Calculated properties

1. tetragonal BeCdSe2 (P-4m2): r²SCAN cell volume V (4 atoms) 89.88 Å³
2. tetragonal Pd2USi2 (I4/mmm): r²SCAN cell volume V 172.0 Å³, number of atoms in the cell 10
3. K2NaAuO (P4/mmm): PBEsol+D3 cell volume V (Z = 1) 121.1 Å³
4. monoclinic RuZnO4 (P2/c): r²SCAN cell volume V 127.4 Å³, number of formula units Z 2, volume per atom 10.62 Å³
5. tetragonal Mg26Ba3P6 (P4/mmm): r²SCAN cell volume V 812.7 Å³, number of atoms in the cell 35
6. monoclinic Sn2Cd4S3Se3 (Cm): GGA-PBEsol cell volume V (24 atoms) 533.5 Å³
7. orthorhombic vanadyl molybdate (Pnma): r2SCANh cell volume V (28 atoms) 369.3 Å³
8. monoclinic Ga3In2AlAs6 (Cm): GGA-PBEsol cell volume V 586.6 Å³, number of atoms in the cell 24
9. orthorhombic BaV2O6·H2O (P212121): PBEsol, at 300 K with vibrations, on the crystal relaxed again in that cell volume V (Z = 4) 659.5 Å³, volume per atom 13.74 Å³
10. tetragonal LiNaRb2Se2 (P-4m2): r²SCAN cell volume V (6 atoms) 173.9 Å³
11. monoclinic CoK2SiO4 (Pc): PBE+U cell volume V 246.1 Å³, number of atoms in the cell 16, volume per atom 15.38 Å³
12. gallium nitride: Stillinger-Weber (force field) cell volume V (Z = 2) 45.93 Å³, volume per atom 11.48 Å³
13. VIr3 (I4/mmm): GGA-PBEsol cell volume V (Z = 2) 109.5 Å³
14. K2MoO4 (Fd-3m): r²SCAN cell volume V (56 atoms) 977.2 Å³
15. rhombohedral InLu3Se6 (R-3): GGA-PBEsol cell volume V (hexagonal axes, Z = 6) 1564 Å³, volume per atom 26.07 Å³
16. Cu3ZnMn4O12 (Im-3): r2SCAN+U cell volume V (Z = 2) 367.6 Å³, volume per atom 9.190 Å³
17. rhombohedral Hf2LaNaO6 (R3): r²SCAN cell volume V (hexagonal axes) 400.0 Å³, number of atoms in the cell 30, volume per atom 13.33 Å³
18. Co2CrS4 (P-42m): BEEF-vdW (remark: doubtful: it relaxed to a cell whose proportions differ from the given one's by over 8%) cell volume V (7 atoms) 146.5 Å³
19. monoclinic Hf7As4 (C2/m): OFR2 cell volume V 829.0 Å³, number of atoms in the cell 44, volume per atom 18.84 Å³
20. orthorhombic AuV5 (Cmmm): r²SCAN cell volume V (Z = 2) 168.7 Å³
21. hexagonal InAuCa (P-62m): r²SCAN cell volume V (9 atoms) 213.8 Å³, volume per atom 23.75 Å³
22. rhombohedral B5PAsSb3 (R3m): r²SCAN cell volume V (hexagonal axes) 477.4 Å³, number of formula units Z 3
23. orthorhombic CdHOF (Pmn21): SevenNet-0 (machine-learned potential) cell volume V 96.85 Å³, number of atoms in the cell 8
24. CoBiVO5 (P-1): PBE+U cell volume V (16 atoms) 229.0 Å³